Calculated properties

Formula & Symmetry & Functional & Result \\
\hline
VRb$_2$F$_5$ & P4/mmm, tetragonal & r2SCAN+U & ⟨q$_{Bader}$⟩(Rb) 0.92 e; ⟨q$_{Bader}$⟩(V) 2.09 e; ⟨q$_{Bader}$⟩(F) -0.79 e \\
Al$_5$Mo & R$\bar{3}$c, rhombohedral & r2SCAN meta-GGA & ⟨q$_{Bader}$⟩(Mo) -1.96 e; ⟨q$_{Bader}$⟩(Al) 0.39 e \\